{"formula": "WSSe", "sg": "P-3m1, #164", "xc": "PBE+D3(BJ)", "unit cell volume [Å³]": 111.7, "number of atoms in the cell": 6}
{"formula": "BaLaMg2", "sg": "P4/mmm", "xc": "MACE-MPA-0 (machine-learned potential)", "unit cell volume [Å³]": 140.2, "number of atoms in the cell": 4}
{"formula": "Hg2SeTe", "sg": "Pmmn, #59", "xc": "PET-OMat-S (machine-learned potential)", "cell volume V [Å³]": 215.0, "number of formula units Z": 2}
{"formula": "AuCu4", "sg": "I4/m", "xc": "DFT-PBEsol", "volume of the unit cell [Å³]": 125.4, "number of formula units Z": 2}
{"formula": "K6PtAs2", "sg": "R-3m", "xc": "r²SCAN+rVV10", "cell volume V (hexagonal axes) [Å³]": 835.1, "number of formula units Z": 3}
{"formula": "B3AlP2Sb2", "sg": "Amm2, #38", "xc": "DFT-PBE", "conventional cell volume (16 atoms) [Å³]": 272.9}
{"formula": "V-Fe compound VFe2", "sg": "I4/mmm, #139", "xc": "OFR2", "remark": "doubtful", "cell volume [Å³]": 69.68, "number of formula units Z": 2}
{"formula": "tetragonal CsO2", "sg": "I4/mmm, #139", "xc": "DFT (LDA)", "unit cell volume (Z = 2) [Å³]": 123.4}
{"formula": "K-Tl-Bi compound KTl2Bi", "sg": "Fm-3m, #225", "xc": "DFT-r2SCAN", "unit cell volume [Å³]": 529.0, "number of atoms in the cell": 16, "volume per atom [Å³]": 33.06}
{"formula": "scandium zirconium oxide (Sc2ZrO5)", "sg": "P63/mmc, #194", "xc": "DFT-r2SCAN", "unit cell volume (16 atoms) [Å³]": 179.8, "volume per atom [Å³]": 11.24}
{"formula": "zirconium germanide (Zr3Ge2)", "sg": "P4/mbm, #127", "xc": "DFT-r2SCAN", "volume of the unit cell (10 atoms) [Å³]": 194.9}
{"formula": "NaCl-type LaS", "xc": "vdW-DF2", "unit-cell volume [Å³]": 220.2, "number of formula units Z": 4, "volume per atom [Å³]": 27.52}
{"formula": "scheelite-type SrWO4", "xc": "DFT-PBEsol", "unit cell volume (24 atoms) [Å³]": 345.8}
{"formula": "La3In2", "sg": "Immm", "xc": "BLYP", "remark": "doubtful: it relaxed to a cell whose proportions differ from the given one's by over 8%", "conventional cell volume (10 atoms) [Å³]": 354.2, "volume per atom [Å³]": 35.42}
{"formula": "ErSeBr", "sg": "Pmmn, #59", "xc": "r²SCAN+D3(BJ)", "remark": "not the ground state", "unit cell volume [Å³]": 180.4, "number of formula units Z": 2}
{"formula": "magnesium zinc oxide (Mg3ZnO4)", "sg": "R-3m, #166", "xc": "DFT-r2SCAN", "unit cell volume (hexagonal axes) [Å³]": 225.6, "number of formula units Z": 3}
{"formula": "Ir-Co-Cu-Al compound IrCoCu2Al4", "sg": "Cmm2, #35", "xc": "PET-OMat-S (machine-learned potential)", "unit cell volume [Å³]": 209.8, "number of formula units Z": 2, "volume per atom [Å³]": 13.11}
{"formula": "Ba-Au-Ga compound BaAuGa", "sg": "Pnma, #62", "xc": "DFT-PBEsol", "conventional cell volume (12 atoms) [Å³]": 300.1}
{"formula": "niobium nitride (NbN)", "sg": "I41md, #109", "xc": "DFT-r2SCAN", "volume of the conventional unit cell [Å³]": 86.94, "number of atoms in the cell": 8}
{"formula": "Ba5Bi2OTe", "sg": "P4/mmm, #123", "xc": "DFT-r2SCAN", "unit cell volume (Z = 1) [Å³]": 355.9}
{"formula": "Zr-Pd-Ga compound Zr2PdGa3", "sg": "Cm, #8", "xc": "DFT-r2SCAN", "unit cell volume [Å³]": 209.6, "number of formula units Z": 2, "volume per atom [Å³]": 17.47}
{"formula": "zirconium titanium sulfide (Zr2TiS6)", "sg": "P-3m1, #164", "xc": "MACE-MPA-0 (machine-learned potential)", "unit cell volume [Å³]": 160.4, "number of atoms in the cell": 9}
{"formula": "Ni-In-Sn compound NiInSn", "sg": "F-43m, #216", "xc": "DFT-PBEsol", "volume of the conventional unit cell (Z = 4) [Å³]": 231.5}
{"formula": "francium lutetium molybdenum oxide (FrLuMo2O8)", "sg": "P-3m1, #164", "xc": "r²SCAN+U", "unit cell volume [Å³]": 258.6, "number of atoms in the cell": 12}
{"formula": "Ba5Hf3Sb2O15", "sg": "Cmcm, #63", "xc": "DFT-r2SCAN", "cell volume [Å³]": 1497, "number of atoms in the cell": 100}
{"formula": "W-Cu compound WCu4", "sg": "I4/mmm, #139", "xc": "r²SCAN+SOC", "conventional cell volume [Å³]": 124.1, "number of formula units Z": 2}
{"formula": "Sn3SiO8", "sg": "P2, #3", "xc": "PET-OMat-S (machine-learned potential)", "unit cell volume [Å³]": 133.9, "number of formula units Z": 1}
{"formula": "Sr2PtAuGa12", "sg": "I4/mmm", "xc": "DFT-PBEsol", "cell volume V (32 atoms) [Å³]": 621.6}
{"formula": "Na3BS3", "sg": "C2/c, #15", "xc": "r²SCAN+rVV10", "unit-cell volume [Å³]": 559.4, "number of formula units Z": 4, "volume per atom [Å³]": 19.98}
{"formula": "sodium cobalt fluoride (Na5Co7F24)", "sg": "P-1, #2", "xc": "r²SCAN+U", "cell volume [Å³]": 443.5, "number of formula units Z": 1}
{"formula": "WCrGe2Si2", "sg": "Amm2, #38", "xc": "MACE-MPA-0 (machine-learned potential)", "cell volume [Å³]": 166.3, "number of atoms in the cell": 12, "volume per atom [Å³]": 13.86}
{"formula": "Li2Ga2Se3Te", "sg": "C2, #5", "xc": "DFT-r2SCAN", "conventional cell volume [Å³]": 398.3, "number of atoms in the cell": 16}